DFT results

DFT-PBEsol run on monoclinic YLuTaNbO8 (space group #3) finished: volume of the unit cell (12 atoms) = 142.7 Å³
PET-OMat-S (machine-learned potential) run on V6WSi (space group Pm-3) finished: unit-cell volume = 109.4 Å³, number of formula units Z = 1
PET-OMAD-S (machine-learned potential) run on rhombohedral AlBN2 (space group #160) finished: cell volume V (hexagonal axes) = 98.44 Å³, number of atoms in the cell = 12
r2SCANh run on orthorhombic HgZr2O4F2 (space group #44) finished: cell volume = 225.5 Å³, number of formula units Z = 2
PET-OMAD-S (machine-learned potential) run on tetragonal Ca2La2Ru (space group #123) finished: volume of the unit cell = 172.0 Å³, number of formula units Z = 1
DFT-r2SCAN run on hexagonal titanium(II) selenide (TiSe) (space group #187) finished: volume of the unit cell (2 atoms) = 34.27 Å³
DFT-r2SCAN run on rhombohedral InAl7As5P3 (space group #160) finished: conventional cell volume (hexagonal axes) = 1085 Å³, number of formula units Z = 3
DFT-r2SCAN run on cubic TiVTc2 (space group #225) finished: unit-cell volume (16 atoms) = 226.1 Å³, volume per atom = 14.13 Å³
DFT-PBEsol run on monoclinic KLaSiSe2S2 (space group #4) finished: unit cell volume = 379.7 Å³, number of atoms in the cell = 14
r2SCAN+rVV10 run on orthorhombic Bi2I3Cl3 (space group #43) finished: unit cell volume = 2413 Å³, number of atoms in the cell = 64, volume per atom = 37.70 Å³
DFT-HSE06 run on rhombohedral Zn2ScSbO6 (space group #146) finished: unit-cell volume (hexagonal axes) = 332.4 Å³, number of atoms in the cell = 30
DFT-HSE06 run on tetragonal Ti3Ir (space group #123) finished: unit cell volume = 61.43 Å³, number of atoms in the cell = 4
r2SCAN+rVV10 run on monoclinic copper diphosphide (CuP2) (space group #14) finished: conventional cell volume = 189.7 Å³, number of formula units Z = 4
DFT (LDA) run on cubic magnesia (MgO) (space group #216) finished: volume of the unit cell = 92.60 Å³, number of atoms in the cell = 8
r2SCAN+rVV10 run on Tl2AlTeI3 (space group P-1) finished: cell volume (14 atoms) = 554.0 Å³, volume per atom = 39.57 Å³
DFT-r2SCAN run on monoclinic Cu3HgS3 (space group #6) finished: volume of the unit cell = 274.7 Å³, number of atoms in the cell = 14